Q: What does r²SCAN+rVV10 give for PtNbSe₂Te₂ (No. 164)?
A: The cell volume is 146.8 Å³ and the number of formula units Z is 1.

Task: estimate the PET-MAD-S 1.6+D3(BJ) (machine-learned potential) result for Sr₂Cl₂BrI (No. 160).
Answer: cell volume (hexagonal axes) 606.6 Å³ and number of atoms in the cell 18

Q: What does PBEsol give for barium yttrium oxide (Ba₇Y₃O₂) (No. 65)?
A: The cell volume (24 atoms) is 847.9 Å³.

Task: estimate the MACE-MPA-0 (machine-learned potential) result for Na₂Ge₂Se₅ (No. 14).
Answer: cell volume (72 atoms) 2149 Å³

Q: What does MACE-MPA-0 (machine-learned potential) give for cerium iridium rhodium boride (Ce₂IrRh₅B₂) (No. 139)?
A: The cell volume is 302.5 Å³, the number of formula units Z is 2 and the volume per atom is 15.13 Å³.

Task: estimate the LC-ωPBE result for Al₂Ga₃P₄Sb (No. 160).
Answer: cell volume (hexagonal axes) 633.4 Å³, number of atoms in the cell 30 and volume per atom 21.11 Å³

Task: estimate the SevenNet-0 (machine-learned potential) result for HgC4N2H4Br2 (C2/m) (remark: doubtful: it relaxed to a cell whose proportions differ from the given one's by over 8%).
Answer: cell volume (Z = 2) 473.4 Å³

Task: estimate the r²SCAN+U+rVV10 result for iron chloride (FeCl₃) (No. 70).
Answer: cell volume (64 atoms) 1475 Å³

Task: estimate the HSEsol+SOC result for ScGaO3 (Pcca).
Answer: cell volume (Z = 4) 226.2 Å³ and volume per atom 11.31 Å³

Q: What does PBE+D3(BJ) give for As₂PBr (No. 156)?
A: The cell volume (Z = 3) is 255.3 Å³.

Q: What does r2SCAN give for the Ag-Zn-In compound Ag₄Zn₃In (No. 71)?
A: The cell volume is 269.1 Å³ and the number of formula units Z is 2.

Task: estimate the PBE result for cobalt manganese sulfide (Co₂MnS₄) (No. 74).
Answer: cell volume (28 atoms) 424.5 Å³

Q: What does r2SCAN give for In₄PAs₂Sb (No. 8)?
A: The cell volume is 470.1 Å³ and the number of formula units Z is 2.

Task: estimate the LDA result for tungsten titanium carbide (WTiC₂) (No. 166).
Answer: cell volume (hexagonal axes) 118.6 Å³, number of formula units Z 3 and volume per atom 9.887 Å³

Task: estimate the HSE06 result for Bi₂Ba₅OTe (No. 123).
Answer: cell volume (Z = 1) 353.7 Å³ and volume per atom 39.30 Å³

Q: What does OFR2 give for the V-Pd compound V₄Pd (No. 139)?
A: The cell volume is 134.2 Å³ and the number of atoms in the cell is 10.

Task: estimate the PBEsol result for CdZnSeO (I212121).
Answer: cell volume (16 atoms) 303.0 Å³

Task: estimate the PBEsol result for LaSeS (No. 8).
Answer: cell volume (Z = 4) 322.6 Å³

Q: What does r2SCAN give for antiperovskite TlCa₃N?
A: The cell volume is 118.8 Å³ and the number of atoms in the cell is 5.

Q: What does PBE give for InGaAlBN4 (Pm)?
A: The cell volume (8 atoms) is 86.01 Å³.

Task: estimate the r²SCAN-L result for LaY2NC2 (P-3m1).
Answer: cell volume (6 atoms) 102.0 Å³

Task: estimate the r2SCAN result for Pd(BF4)F (P-1).
Answer: cell volume 172.5 Å³ and number of atoms in the cell 14

Q: What does MACE-MPA-0 (machine-learned potential) give for the V-Al-Zn compound V₆AlZn (No. 200)?
A: The cell volume is 109.1 Å³, the number of formula units Z is 1 and the volume per atom is 13.64 Å³.

Q: What does r2SCAN give for strontium gadolinium bismuth oxide (Sr₂GdBiO₆) (No. 14)?
A: The cell volume is 302.6 Å³ and the number of atoms in the cell is 20.

Q: What does r²SCAN+rVV10 give for Hg6Sb5Br7 (Pa-3)?
A: The cell volume is 2225 Å³ and the number of atoms in the cell is 72.

Task: estimate the PBEsol result for KNa2CuO2 (I4mm).
Answer: cell volume (Z = 2) 202.1 Å³

Task: estimate the PBEsol result for fluorite CeO₂.
Answer: cell volume (Z = 4) 157.3 Å³

Task: estimate the PET-MAD-S 1.6 (machine-learned potential) result for scandium aluminum nitride (ScAlN₂) (No. 156).
Answer: cell volume 49.52 Å³ and number of atoms in the cell 4

Q: What does PBEsol give for tin silicide (SnSi₃) (No. 156)?
A: The cell volume is 92.91 Å³ and the number of formula units Z is 1.

Q: What does PBEsol give for magnesium zinc oxide (MgZnO₂) (No. 156)?
A: The cell volume is 143.2 Å³, the number of formula units Z is 3 and the volume per atom is 11.93 Å³.

Q: What does LDA give for B₂AlInPAs₃ (No. 8)?
A: The cell volume is 290.1 Å³ and the number of formula units Z is 2.

Task: estimate the CHGNet 0.3.0 (machine-learned potential) result for zirconium tungsten titanium carbide (Zr₂WTi₂C₅) (No. 166).
Answer: cell volume (hexagonal axes) 681.6 Å³ and number of formula units Z 6